## Rb2Sb2TeSe3 (space group P1, no. 1)
hybrid DFT (HSE06) results
volume of the conventional unit cell (8 atoms): 318.1 Å³

## NaCu2SbS4 (space group I-42m)
PET-MAD-S 1.6 (machine-learned potential) results
volume of the conventional unit cell: 346.3 Å³
number of formula units Z: 2

## VNiIr2 (space group R-3m)
DFT (r2SCAN) results
volume of the conventional unit cell (hexagonal axes, Z = 9): 470.2 Å³

## K3Nb2Cl15 (space group C2, no. 5)
r²SCAN+rVV10 results
volume of the conventional unit cell: 1136 Å³
number of atoms in the cell: 40
volume per atom: 28.39 Å³

## SrMgLiSi2 (space group P42/mmc, no. 131)
DFT (LDA) results
volume of the conventional unit cell (10 atoms): 205.1 Å³

## KCu2TaS4 (space group Ama2, no. 40)
r²SCAN+rVV10 results
volume of the conventional unit cell (32 atoms): 731.8 Å³
volume per atom: 22.87 Å³

## CaAuMgZnGa (space group C2, no. 5)
PET-MAD-S 1.6 (machine-learned potential) results
volume of the conventional unit cell (Z = 2): 207.0 Å³

## InPS4 (space group I-4, no. 82)
optB86b-vdW results
volume of the conventional unit cell (12 atoms): 289.3 Å³

## Sc4SiGeS2 (space group P2/m, no. 10)
AM05 results
volume of the conventional unit cell (8 atoms): 148.8 Å³

## Li3TaO4 (space group Pmn21)
PBE0 results
volume of the conventional unit cell: 180.0 Å³
number of formula units Z: 2

## TiVAs4 (space group Pnnm, no. 58)
DFT-PBE results
volume of the conventional unit cell (Z = 4): 403.0 Å³

## Zr11Ga5 (space group I422, no. 97)
DFT-PBE results
volume of the conventional unit cell (32 atoms): 660.8 Å³

## Mg4Zn3CdIn4 (space group P-43m, no. 215)
DFT-PBEsol results
volume of the conventional unit cell: 265.3 Å³
number of formula units Z: 1
volume per atom: 22.11 Å³

## zirconium tetrachloride (ZrCl4) (space group C2/c, no. 15)
optB88-vdW results
volume of the conventional unit cell: 535.6 Å³
number of formula units Z: 4

## W2Au3Zn (space group P4/mmm, no. 123)
PET-OMat-S (machine-learned potential) results
volume of the conventional unit cell (Z = 1): 98.71 Å³
volume per atom: 16.45 Å³

## EuCoGe3 (space group I4mm, no. 107)
DFT (r2SCAN) results
volume of the conventional unit cell (Z = 2): 180.8 Å³